Calculated properties

| Crystal | Space group | Theory | Result |
|---|---|---|---|
| orthorhombic SrMgCuGa2 | #44 | r2SCAN | nearest neighbours (Cu–Ga) 2.46 Å; nearest neighbours (Mg–Cu) 2.61 Å; nearest neighbours (Sr–Ga) 3.30 Å |
| orthorhombic Lu3Ru2Ge3 | #63 | r2SCAN | nearest neighbours (Ru–Ge) 2.41 Å; nearest neighbours (Lu–Ge) 2.88 Å |
| MnRuO4 | I41md | r2SCAN | nearest neighbours (Mn–O) 1.89 Å; nearest neighbours (Ru–O) 1.93 Å |
| CdGaCl4 | P-1 | r2SCAN+rVV10 | nearest neighbours (Ga–Cl) 2.15 Å; nearest neighbours (Cd–Cd) 2.60 Å |
| ZnPdP2O7 | Imma | r2SCAN | nearest neighbours (P–O) 1.48 Å; nearest neighbours (Zn–O) 1.93 Å; nearest neighbours (Pd–O) 2.04 Å |
| C5H9EuN2O8 | C2221 | r2SCAN+rVV10 | nearest neighbours (N–H) 1.02 Å; nearest neighbours (H–C) 1.09 Å; nearest neighbours (C–O) 1.25 Å; nearest neighbours (Eu–O) 2.33 Å |
| rhombohedral NaLi6SbO6 | #166 | r2SCAN | nearest neighbours (Li–O) 1.91 Å; nearest neighbours (Sb–O) 2.01 Å; nearest neighbours (Na–Li) 2.93 Å |
| monoclinic Sr2YMn2O7 | #11 | r2SCAN+U | nearest neighbours (Mn–O) 1.91 Å; nearest neighbours (Y–O) 2.26 Å; nearest neighbours (Sr–O) 2.36 Å |
| cubic ScTiRu2 | #225 | r2SCAN | nearest neighbours (Sc–Ru) 2.71 Å; nearest neighbours (Ti–Ru) 2.71 Å |
| Pt7Cu2 | P-31m | r2SCAN | nearest neighbours (Pt–Cu) 2.69 Å; nearest neighbours (Pt–Pt) 2.70 Å |
| orthorhombic BaCeCuS3 | #63 | r2SCAN+rVV10 | nearest neighbours (Cu–S) 2.33 Å; nearest neighbours (Ce–S) 2.80 Å; nearest neighbours (Ba–S) 3.15 Å |
| monoclinic Cs2CeBi2Se6 | #12 | r2SCAN+rVV10 | nearest neighbours (Ce–Se) 2.87 Å; nearest neighbours (Bi–Se) 2.94 Å; nearest neighbours (Cs–Se) 3.59 Å |
| trigonal LiAgNpCl6 | #163 | r2SCAN+rVV10 | nearest neighbours (Li–Cl) 2.55 Å; nearest neighbours (Np–Cl) 2.61 Å; nearest neighbours (Ag–Cl) 2.72 Å |
| monoclinic Nb6CS2 | #14 | r2SCAN | nearest neighbours (Nb–C) 2.19 Å; nearest neighbours (Nb–S) 2.42 Å |
| tetragonal NiPdCu2 | #123 | r2SCAN | nearest neighbours (Ni–Cu) 2.43 Å; nearest neighbours (Pd–Cu) 2.58 Å |
| keutschite (AgCu2AsS4) | - | r2SCAN | nearest neighbours (As–S) 2.23 Å; nearest neighbours (Cu–S) 2.29 Å; nearest neighbours (Ag–S) 2.54 Å |
| orthorhombic Fe2Pd3 | #63 | r2SCAN | nearest neighbours (Fe–Pd) 2.58 Å |
| tetragonal CaY2Rh3 | #123 | r2SCAN | nearest neighbours (Y–Rh) 2.88 Å; nearest neighbours (Ca–Rh) 3.03 Å |
| tetragonal AcMg2H7 | #92 | r2SCAN | nearest neighbours (Mg–H) 1.90 Å; nearest neighbours (Ac–H) 2.47 Å |
| orthorhombic Pd2Ag5Ga | #55 | r2SCAN | nearest neighbours (Pd–Ga) 2.57 Å; nearest neighbours (Ag–Ag) 2.77 Å |
| tetragonal Na4HfTe4 | #121 | r2SCAN+rVV10 | nearest neighbours (Hf–Te) 2.73 Å; nearest neighbours (Na–Te) 3.08 Å |
| trigonal Ra3MnNb2O9 | #164 | r2SCAN+U | nearest neighbours (Nb–O) 1.93 Å; nearest neighbours (Mn–O) 2.22 Å; nearest neighbours (Ra–O) 2.93 Å |
| tetragonal LaCuAs2 | #139 | r2SCAN | nearest neighbours (Cu–As) 2.49 Å; nearest neighbours (As–As) 2.84 Å; nearest neighbours (La–As) 3.10 Å |
| tetragonal ordered BaIn0.5Ga3.5 | #115 | r2SCAN | nearest neighbours (Ga–Ga) 2.59 Å; nearest neighbours (In–Ga) 2.76 Å; nearest neighbours (Ba–Ga) 3.51 Å |